monoclinic C14H18Cl2N2PdS2 in P21/c | r2SCAN+rVV10 shifted to the HSE06 gap | refractive index at long wavelengths 1.92 | electronic permittivity 3.70 | refractive index at 589 nm 2.08 | birefringence at long wavelengths 0.391 | birefringence at 589 nm 0.596 | onset of direct absorption at 1 per μm 2.70 eV
LiAg2LaCl6 in R3 | r2SCAN+rVV10 shifted to the HSE06 gap | refractive index at long wavelengths 1.85 | electronic permittivity 3.44 | refractive index at 589 nm 1.89 | birefringence at long wavelengths 0.012 | birefringence at 589 nm 0.013 | Abbe number 33
monoclinic C7H4Cl2N4 in P21/c | r2SCAN+rVV10 shifted to the HSE06 gap | refractive index at long wavelengths 1.83 | electronic permittivity 3.34 | refractive index at 589 nm 1.88 | birefringence at long wavelengths 0.394 | birefringence at 589 nm 0.441 | Abbe number 22
trigonal LiTlZrCl6 in P-31c | r2SCAN+rVV10 shifted to the HSE06 gap | refractive index at long wavelengths 1.87 | electronic permittivity 3.51 | refractive index at 589 nm 1.93 | birefringence at long wavelengths 0.027 | birefringence at 589 nm 0.035 | Abbe number 20
triclinic AuS2Br2 in P-1 | r2SCAN+rVV10 shifted to the HSE06 gap | refractive index at long wavelengths 2.87 | electronic permittivity 8.23 | birefringence at long wavelengths 1.636 | birefringence at 589 nm 1.275 | onset of direct absorption at 1 per μm 1.31 eV
tetragonal Zn3BeSe4 in I-42m | r2SCAN shifted to the HSE06 gap | refractive index at long wavelengths 2.44 | electronic permittivity 5.94 | refractive index at 589 nm 2.57 | birefringence at long wavelengths 0.008 | birefringence at 589 nm 0.011 | Abbe number 15
cubic LiTl2AlCl6 in Fm-3m | r2SCAN shifted to the HSE06 gap | refractive index at long wavelengths 1.94 | electronic permittivity 3.76 | refractive index at 589 nm 1.98 | Abbe number 30 | onset of direct absorption at 1 per μm 5.25 eV | calculated onset above band gap 0.01 eV
triclinic NaIn2TiI6 in P1 | r2SCAN+U+rVV10 shifted to the HSE06 gap | refractive index at long wavelengths 2.31 | electronic permittivity 5.32 | refractive index at 589 nm 2.65 | birefringence at long wavelengths 0.120 | birefringence at 589 nm 0.380 | onset of direct absorption at 1 per μm 1.96 eV
monoclinic LiPaBr5 in C2/c | r2SCAN+rVV10 shifted to the HSE06 gap | refractive index at long wavelengths 1.76 | electronic permittivity 3.08 | refractive index at 589 nm 1.79 | birefringence at long wavelengths 0.036 | birefringence at 589 nm 0.040 | Abbe number 35
MgMnGaO4 in P4122 | r2SCAN+U shifted to the HSE06 gap | refractive index at long wavelengths 1.94 | electronic permittivity 3.75 | refractive index at 589 nm 1.98 | birefringence at long wavelengths 0.158 | birefringence at 589 nm 0.180 | Abbe number 26
Na3HoBr6 in R3 | r2SCAN+rVV10 shifted to the HSE06 gap | refractive index at long wavelengths 1.75 | electronic permittivity 3.07 | refractive index at 589 nm 1.78 | birefringence at long wavelengths 0.001 | birefringence at 589 nm 0.002 | Abbe number 32
Sr3ZrF10 in Cmcm | r2SCAN shifted to the HSE06 gap | refractive index at long wavelengths 1.52 | electronic permittivity 2.32 | refractive index at 589 nm 1.53 | birefringence at long wavelengths 0.024 | birefringence at 589 nm 0.025 | Abbe number 97